Calculated properties

[r²SCAN] Zn2WMoN4 (P-6m2): electron Frohlich coupling = 0.723, electron polaron binding = 22 meV, electron polaron mass = 0.58 m_e, hole Frohlich coupling = 0.868, hole polaron binding = 27 meV, hole polaron mass = 0.86 m_e
[r²SCAN] Rh2O3(II)-type Ga2O3: electron Frohlich coupling = 1.13, electron polaron binding = 90 meV, electron polaron mass = 0.29 m_e, mean longitudinal polar phonon = 78 meV
[r²SCAN] CaAgScS3 (P21/m): electron Frohlich coupling = 1.71, electron polaron binding = 58 meV, electron polaron mass = 0.83 m_e, hole Frohlich coupling = 1.77, hole polaron binding = 60 meV, hole polaron mass = 0.86 m_e
[r²SCAN+rVV10 and r²SCAN] Ca2BiF (P21/c): electron Frohlich coupling = 1.27, electron polaron binding = 31 meV, electron polaron mass = 0.57 m_e, mean longitudinal polar phonon = 23 meV
[r²SCAN] Cu4CdZnSn2S8 (P-42m): electron Frohlich coupling = 0.145, electron polaron binding = 4.8 meV, electron polaron mass = 0.094 m_e, hole Frohlich coupling = 0.393, hole polaron binding = 13 meV, mean longitudinal polar phonon = 33 meV
[r²SCAN] BiInTeO6 (P-31c): electron Frohlich coupling = 2.04, electron polaron binding = 111 meV, electron polaron mass = 0.74 m_e, hole Frohlich coupling = 2.39, hole polaron binding = 131 meV, hole polaron mass = 1.1 m_e
[r²SCAN] SrHgAs2O7 (P-1): electron Frohlich coupling = 2.31, electron polaron binding = 100 meV, electron polaron mass = 0.63 m_e, hole Frohlich coupling = 7.74, mean longitudinal polar phonon = 42 meV
[r²SCAN] MgAl2SnO6 (R3): electron Frohlich coupling = 1.58, electron polaron binding = 145 meV, electron polaron mass = 0.55 m_e, mean longitudinal polar phonon = 90 meV
[r²SCAN+rVV10 and r²SCAN] C18H6Ca3O12 (R-3): electron Frohlich coupling = 8.09, mean longitudinal polar phonon = 51 meV
[r²SCAN] CaMgSi2P4 (I-4): electron Frohlich coupling = 0.675, electron polaron binding = 24 meV, electron polaron mass = 0.57 m_e, hole Frohlich coupling = 0.698, hole polaron binding = 26 meV, hole polaron mass = 0.63 m_e
[r²SCAN+rVV10 and r²SCAN] SiSe2 (P21/c): electron Frohlich coupling = 0.499, electron polaron binding = 23 meV, electron polaron mass = 0.67 m_e, hole Frohlich coupling = 0.714, hole polaron binding = 33 meV, hole polaron mass = 1.4 m_e
[r²SCAN] aragonite-type PrBO3: electron Frohlich coupling = 4.60, electron polaron binding = 283 meV, hole Frohlich coupling = 4.26, hole polaron binding = 254 meV, mean longitudinal polar phonon = 57 meV
[r²SCAN+rVV10 and r²SCAN] PdF2 (P21/c): electron Frohlich coupling = 0.579, electron polaron binding = 36 meV, electron polaron mass = 2.0 m_e, mean longitudinal polar phonon = 63 meV
[r²SCAN] YSiSe3 (P21/c): electron Frohlich coupling = 2.42, electron polaron binding = 59 meV, electron polaron mass = 3.0 m_e, hole Frohlich coupling = 1.73, hole polaron binding = 42 meV, hole polaron mass = 1.3 m_e
[r²SCAN] La3Y13O24 (P1): electron Frohlich coupling = 2.09, electron polaron binding = 152 meV, electron polaron mass = 0.94 m_e, mean longitudinal polar phonon = 71 meV
[r²SCAN+rVV10 and r²SCAN] BaAl2Se2S2 (Cccm): electron Frohlich coupling = 1.90, electron polaron binding = 55 meV, electron polaron mass = 0.97 m_e, hole Frohlich coupling = 2.64, hole polaron binding = 77 meV, mean longitudinal polar phonon = 28 meV
[r²SCAN] Zr2Pd2GaBi (I-42d): electron Frohlich coupling = 0.163, electron polaron binding = 4.0 meV, electron polaron mass = 0.63 m_e, hole Frohlich coupling = 0.208, hole polaron binding = 5.2 meV, hole polaron mass = 1.0 m_e
[r²SCAN+rVV10 and r²SCAN] Cs2MoO2S2 (P21/c): electron Frohlich coupling = 8.89, hole Frohlich coupling = 8.60, mean longitudinal polar phonon = 20 meV
[r²SCAN] AgCu2PS4 (I-42m): electron Frohlich coupling = 0.261, electron polaron binding = 8.8 meV, electron polaron mass = 0.25 m_e, hole Frohlich coupling = 0.472, hole polaron binding = 16 meV, hole polaron mass = 0.82 m_e
[r²SCAN+rVV10 and r²SCAN] CdBeTe2 (Pmc21): electron Frohlich coupling = 0.520, electron polaron binding = 14 meV, electron polaron mass = 0.37 m_e, hole Frohlich coupling = 0.582, hole polaron binding = 16 meV, hole polaron mass = 0.44 m_e
[r²SCAN+rVV10 and r²SCAN] Ag(NH3)Br (P21/m): electron Frohlich coupling = 2.49, electron polaron binding = 44 meV, electron polaron mass = 0.64 m_e, hole Frohlich coupling = 5.47, hole polaron binding = 101 meV, mean longitudinal polar phonon = 17 meV
[r²SCAN] RbLiS (P4/nmm): electron Frohlich coupling = 1.92, electron polaron binding = 67 meV, electron polaron mass = 0.51 m_e, hole Frohlich coupling = 4.12, hole polaron binding = 146 meV, hole polaron mass = 5.1 m_e
[r²SCAN] GaAl2N3 (Cm): electron Frohlich coupling = 0.627, electron polaron binding = 66 meV, electron polaron mass = 0.31 m_e, hole Frohlich coupling = 1.79, hole polaron binding = 191 meV, hole polaron mass = 3.0 m_e
[r²SCAN+rVV10 and r²SCAN] GaTe (R3m): electron Frohlich coupling = 0.225, electron polaron binding = 5.6 meV, electron polaron mass = 0.27 m_e, hole Frohlich coupling = 0.267, hole polaron binding = 6.7 meV, hole polaron mass = 0.26 m_e